{"formula": "Hg4Cu3", "sg": "I4/mmm", "xc": "DFT-PBEsol", "mass density [g cm⁻³]": 13.99, "avg. NN distance rNN [Å]": 2.671, "lattice constant a [Å]": 3.050, "lattice constant c [Å]": 25.33, "mean first-shell distance at the Hg site [Å]": 2.985}
{"formula": "Ta₃LaO₉", "sg": "No. 12", "case": "magnesium-for-lanthanum substitution", "xc": "DFT-HSE06", "(+/-) thermodynamic transition level above the valence band edge [eV]": 0.84, "(+/-) thermodynamic transition level below the conduction band edge [eV]": 2.95}
{"formula": "MgFePd6", "sg": "P4/mmm", "case": "-1% biaxial strain in the (001) plane", "xc": "DFT-r2SCAN", "DOS near EF (about ±0.2 eV) [states/eV per atom]": 0.745, "spin polarisation in the vicinity of the Fermi level [%]": -26.10, "maximum atom-resolved spin moment [μB]": 3.448}
{"formula": "TcPdF₆", "sg": "No. 148", "xc": "DFT-r2SCAN", "valence band edge splitting ΔEv between spin channels [eV]": 0.60, "onset of opposite-spin states above the bottom of the conduction band [eV]": 0.83}